First-principles data

Nb1 Se6 Te2 Zr3 [#156] | optPBE-vdW | volume 27.1 Å³/atom
As4 Li6 Lu1 Y1 [#12], biaxially strained by +2% in the (100) plane | TASK | calculated band gap 1.06 eV
Mg1 N2 Ti1 [#166], (10-10) slab, film 3.5 angstroms in thickness | HSE | E_vac − E_CBM 2.73 eV
MgInF3 [C2/m], holes | r²SCAN + spin-orbit coupling | maximum power factor divided by relaxation time at 300 K 19 ×10¹⁰ W/(m K² s) | maximum power factor divided by relaxation time at 600 K 38 ×10¹⁰ W/(m K² s) | maximum power factor divided by relaxation time at 900 K 48 ×10¹⁰ W/(m K² s)
Zr2CrWN4 [C2/m] | SevenNet-l3i5 (machine-learned potential) | volume 10.8 Å³/atom
C3 Mo2 Ta2 [#12] | HSE | volume 11.8 Å³/atom
Ba2 O7 Si2 Zn1 [#15] | HSEsol | calculated lowest direct bandgap 6.07 eV
Mo3 Ti1 V8 [#156] | r²SCAN | partial DOS of Ti 3d states at E_F per eV and Ti atom 0.28 | partial DOS of V 3d states at E_F per eV and V atom 0.58 | partial DOS of Mo 4d states at E_F per eV and Mo atom 0.29
Cu5SnP [P4/mmm] | r²SCAN | real part of the dielectric constant at a wavelength of 633 nm 2.1 | Im(ε) at 633 nm 12
N1 Y3 Zn1 [#62] | r²SCAN | ω_p 1.12 eV | root-mean-square Fermi velocity 3.15 ×10⁵ m/s | product of electrical resistivity ρ and carrier mean free path λ 131 ×10⁻¹⁶ Ω m² | minimum unscreened plasma frequency 0.94 eV | largest intraband plasma frequency 1.30 eV | best-axis ρλ 98.9 ×10⁻¹⁶ Ω m²
As2 Cs1 Mg4 P1 [#123], biaxially strained by -1% in the (100) plane | r²SCAN | calculated direct band gap 1.682 eV
amorphous silicon-nitrogen-hydrogen (67 at.% Si, 10 at.% N and 23 at.% H, mass density 2.330 g cm⁻³) | r²SCAN+rVV10 (remark: a learned potential made the glass) | harmonic heat capacity at 500 K 0.978 kJ/(kg K) | harmonic heat capacity at 600 K 1.03 kJ/(kg K)
Mn2FeTi3(PO4)6 [R3] | r²SCAN+U | average Bader charge of Mn 1.63 e | average Bader charge of Fe 1.61 e | average Bader charge of Ti 2.48 e | average Bader charge of P 3.90 e | average Bader charge of O -1.49 e
Cu₂ZnSi₀.₈₇₅Ge₀.₁₂₅S₄ [#31], randomly mixed alloy | r²SCAN | ΔH_f -0.66 eV/atom
Al2 Nb1 V1 [#123] | r²SCAN | ω_p 3.98 eV | root-mean-square Fermi velocity 5.22 ×10⁵ m/s | product of electrical resistivity ρ and carrier mean free path λ 17.5 ×10⁻¹⁶ Ω m² | minimum unscreened plasma frequency 2.80 eV | largest intraband plasma frequency 5.64 eV | best-axis ρλ 9.09 ×10⁻¹⁶ Ω m²
ilmenite-type manganese(II) titanate | r²SCAN+U | α_V/3 at 1000 K 10.3 ppm/K | α_V/3 at 1300 K 10.4 ppm/K